Simulation summary

At the rVV10 level, C<sub>7</sub>H<sub>6</sub>N<sub>4</sub>O in P-1 shows a unit cell volume (36 atoms) of 365.7 Å³.
According to HSE06, Sc4CGa2 in I4/mmm has a unit-cell volume (Z = 2) of 271.2 Å³ and a volume per atom of 19.38 Å³.
According to HSE06, Pt2MgGa2 in Cm has a cell volume V of 168.5 Å³ and a number of formula units Z of 2.
According to r2SCAN+rVV10, RuNbO4 in I41md has a unit cell volume (24 atoms) of 266.4 Å³.
At the SevenNet-l3i5 (machine-learned potential) level, BiSbN<sub>2</sub>Cl<sub>2</sub> in Cmmm shows a unit cell volume (12 atoms) of 233.9 Å³.
According to SCAN, Ba<sub>2</sub>CuO<sub>3</sub> in Immm has a unit cell volume (12 atoms) of 203.4 Å³ and a volume per atom of 16.95 Å³.
According to HSE12s, LuScPd<sub>2</sub> in Immm has a unit-cell volume (8 atoms) of 154.3 Å³.
At the r2SCAN level, Fe<sub>2</sub>W<sub>2</sub>O<sub>9</sub> in P2<sub>1</sub>/m shows a unit cell volume (26 atoms) of 361.7 Å³.
According to r2SCAN+rVV10, La<sub>3</sub>SbSe<sub>3</sub> in Cc has a unit cell volume (Z = 4) of 787.1 Å³ and a volume per atom of 28.11 Å³.
At the r2SCAN+D4 level, AuAlTe<sub>2</sub> in I-42d shows a cell volume of 474.4 Å³ and a number of formula units Z of 4.
At the PBEsol level, AgAuIn<sub>3</sub> in P2/m shows a unit cell volume (Z = 2) of 223.1 Å³.
According to r2SCAN, TiFe2B2 in I4/mmm has a unit cell volume (Z = 2) of 97.30 Å³.
At the vdW-DF3-opt2 level, Ag in Fm-3m shows a volume of the unit cell (4 atoms) of 68.68 Å³.
According to r2SCAN, Hf<sub>15</sub>ZrO<sub>32</sub> in P1 has a volume of the unit cell of 554.4 Å³ and a number of formula units Z of 1.
At the r2SCAN level, TaVCr in Imma shows a unit cell volume (Z = 4) of 171.4 Å³.
At the MACE-MPA-0 (machine-learned potential) level, RuSi2 in Fm-3m shows a unit cell volume of 183.3 Å³ and a number of formula units Z of 4.